{"formula": "monoclinic yttrium scandium gallium nitride YSc2Ga3N6", "sg": "Cm", "xc": "PET-OMat-S+D3(BJ) (machine-learned potential)", "cell volume (Z = 2) [Å³]": 267.0}
{"formula": "Hf3NiAu2Zn3", "sg": "P-62m", "xc": "r2SCAN", "conventional cell volume (9 atoms) [Å³]": 152.5}
{"formula": "cubic chromium manganese iridium silicide CrMnIrSi", "sg": "F-43m", "xc": "SevenNet-0 (machine-learned potential)", "unit cell volume [Å³]": 204.7, "number of atoms in the cell": 16}
{"formula": "hexagonal intermetallic Au2BiSn", "sg": "P-6m2", "xc": "AM05", "unit cell volume [Å³]": 95.58, "number of atoms in the cell": 4}
{"formula": "tetragonal intermetallic MgCu2Au5", "sg": "P4/mmm", "xc": "r2SCAN", "unit cell volume (8 atoms) [Å³]": 127.2}
{"formula": "La2RhGe", "sg": "Amm2", "xc": "HISS", "unit cell volume (Z = 2) [Å³]": 202.9}
{"formula": "Ce2Mg2Zn15", "sg": "R-3m", "xc": "r2SCAN", "conventional cell volume (hexagonal axes, Z = 3) [Å³]": 946.2}
{"formula": "K2NaLiAg4I8", "sg": "P222", "xc": "r2SCAN", "volume of the unit cell (16 atoms) [Å³]": 595.7, "volume per atom [Å³]": 37.23}
{"formula": "monoclinic ordered Mg0.875Zn0.125O", "sg": "P2/m", "xc": "PBE", "volume of the conventional unit cell (16 atoms) [Å³]": 154.5, "volume per atom [Å³]": 9.655}
{"formula": "orthorhombic Ag2TeI6", "sg": "Fdd2", "xc": "r2SCAN", "unit cell volume [Å³]": 2862, "number of atoms in the cell": 72}
{"formula": "kieserite-type MnSeO4·H2O", "xc": "r2SCAN+U", "volume of the conventional unit cell [Å³]": 415.8, "number of atoms in the cell": 36, "volume per atom [Å³]": 11.55}
{"formula": "c-BP", "xc": "PET-OMat-S (machine-learned potential)", "cell volume (8 atoms) [Å³]": 93.92}
{"formula": "hexagonal NbSbSe4", "sg": "P-6m2", "xc": "r2SCAN+rVV10", "cell volume V [Å³]": 146.8, "number of atoms in the cell": 6}
{"formula": "monoclinic praseodymium phosphide Pr6P5", "sg": "C2/m", "xc": "r2SCAN", "unit cell volume [Å³]": 627.4, "number of atoms in the cell": 22}
{"formula": "orthorhombic ordered Mo0.5W0.5AlCo2", "sg": "Amm2", "xc": "PBEsol", "cell volume V (16 atoms) [Å³]": 195.8}
{"formula": "V3Cr4W", "sg": "Im-3m", "xc": "PBEsol", "volume of the conventional unit cell [Å³]": 198.6, "number of formula units Z": 2, "volume per atom [Å³]": 12.41}
{"formula": "monoclinic Zr22UCaO24N16", "sg": "Pm", "xc": "r2SCANh", "unit cell volume [Å³]": 922.2, "number of atoms in the cell": 64}
{"formula": "trigonal sodium tin chloride Na2SnCl6", "sg": "P-31m", "xc": "r2SCAN", "cell volume (9 atoms) [Å³]": 226.7, "volume per atom [Å³]": 25.19}
{"formula": "K2NiF4-type ZrBa2S4", "xc": "PET-OMat-S (machine-learned potential)", "unit cell volume [Å³]": 396.8, "number of atoms in the cell": 14}
{"formula": "rhombohedral Zn2Ca2As2S", "sg": "R-3m", "xc": "r2SCAN+rVV10", "volume of the unit cell (hexagonal axes) [Å³]": 445.8, "number of atoms in the cell": 21}
{"formula": "trigonal cerium hafnium tantalum oxide CeHfTaO6", "sg": "P312", "xc": "HSE06", "volume of the conventional unit cell (Z = 1) [Å³]": 127.0}
{"formula": "YTaO4", "sg": "P-4m2", "xc": "r2SCAN", "unit cell volume [Å³]": 68.58, "number of atoms in the cell": 6}
{"formula": "monoclinic SnTi2Cu3Na6O12", "sg": "C2/m", "xc": "r2SCAN+U", "cell volume [Å³]": 522.2, "number of atoms in the cell": 48, "volume per atom [Å³]": 10.88}
{"formula": "monoclinic ordered Si0.625Ge0.375", "sg": "Cm", "xc": "Tersoff (force field)", "volume of the unit cell (16 atoms) [Å³]": 335.3}